Simulation summary

formula, theory, remark, result, observed
I-42d AgInS2(101) on I-42d CuInSe2(101), r2SCAN+rVV10, not checked against measurements, valence band offset E_v(AgInS2) − E_v(CuInSe2) -0.75 eV; conduction band offset E_c(AgInS2) − E_c(CuInSe2) 0.02 eV, -
Ge(110)/InP(110) junction, HSE, -, valence band offset E_v(Ge) − E_v(InP) 0.83 eV, "the interface of Ge with InP: valence band offset 0.64 eV (Ge's edge is the higher, (110) face, amorphous Ge on InP(110), photoemission)"
SrH2(001)/LaNbO4(110) junction, r2SCAN+rVV10 with HSE06 band edges, -, valence band offset E_v(SrH2) − E_v(LaNbO4) 1.58 eV; conduction band offset E_c(SrH2) − E_c(LaNbO4) 0.53 eV, -
Pnnm OsSb2(110) on P63/mmc GaS(0001), r2SCAN+rVV10 with HSE06 band edges, -, valence band offset E_v(OsSb2) − E_v(GaS) 0.773 eV; conduction band offset E_c(OsSb2) − E_c(GaS) -0.620 eV, -
AlSb(110)/CoSb3(110) junction, r2SCAN+rVV10 with HSE06 band edges, -, valence band offset E_v(AlSb) − E_v(CoSb3) -0.516 eV, -
CdSiAs2(110)/ZnGeAs2(110) junction, r2SCAN+rVV10 with dielectric-dependent hybrid r2SCAN band edges, not checked against measurements, valence band offset E_v(CdSiAs2) − E_v(ZnGeAs2) -0.30 eV; conduction band offset E_c(CdSiAs2) − E_c(ZnGeAs2) 0.27 eV, -
"MgF2(101)/NaF(100) junction, coincidence cell 2", r2SCAN+rVV10 with HSE06 band edges, -, valence band offset E_v(MgF2) − E_v(NaF) -0.547 eV; conduction band offset E_c(MgF2) − E_c(NaF) 0.248 eV, -
La2Zr2O7(110)/La2TiO5(001) junction, r2SCAN+rVV10 with HSE06 band edges, -, valence band offset E_v(La2Zr2O7) − E_v(La2TiO5) -0.262 eV; conduction band offset E_c(La2Zr2O7) − E_c(La2TiO5) 0.190 eV, -
"InGaSb2(001) [zincblende (100)]/HgCdTe2(001) [zincblende (100)] junction, coincidence cell 2", r2SCAN+rVV10, not checked against measurements, valence band offset E_v(InGaSb2) − E_v(HgCdTe2) 0.27 eV; conduction band offset E_c(InGaSb2) − E_c(HgCdTe2) 0.07 eV, -
K2SiF6(111)/WSe2(0001) junction, r2SCAN+rVV10 with HSE06 band edges, -, valence band offset E_v(K2SiF6) − E_v(WSe2) -4.74 eV; conduction band offset E_c(K2SiF6) − E_c(WSe2) 4.05 eV, -
ThO2(110)/La2TiO5(001) junction, r2SCAN+rVV10 with HSE06 band edges, -, valence band offset E_v(ThO2) − E_v(La2TiO5) 0.160 eV; conduction band offset E_c(ThO2) − E_c(La2TiO5) 1.10 eV, -
"MgGeP2(100)/MgSiAs2(100) junction, coincidence cell 2", r2SCAN+rVV10 with HSE06 band edges, not checked against measurements, valence band offset E_v(MgGeP2) − E_v(MgSiAs2) -0.28 eV; conduction band offset E_c(MgGeP2) − E_c(MgSiAs2) 0.05 eV, -
"NdPdBi(110)/Si(100) junction, coincidence cell 3", r2SCAN+rVV10 with HSE06 band edges, 4f levels left out, valence band offset E_v(NdPdBi) − E_v(Si) 0.612 eV; conduction band offset E_c(NdPdBi) − E_c(Si) -0.290 eV, -
F-43m AlP(100) on P63mc InN(10-10), r2SCAN+rVV10 with HSE06 band edges, -, valence band offset E_v(AlP) − E_v(InN) 0.380 eV; conduction band offset E_c(AlP) − E_c(InN) 1.96 eV, -
P3121 Te(10-10) on P63/mmc LaSeF(0001), r2SCAN+rVV10 with HSE06 band edges, -, valence band offset E_v(Te) − E_v(LaSeF) -0.15 eV; conduction band offset E_c(Te) − E_c(LaSeF) -2.19 eV, -
K2SiF6(110)/BaO(100) junction, r2SCAN+rVV10 with HSE06 band edges, -, valence band offset E_v(K2SiF6) − E_v(BaO) -6.13 eV; conduction band offset E_c(K2SiF6) − E_c(BaO) 0.844 eV, -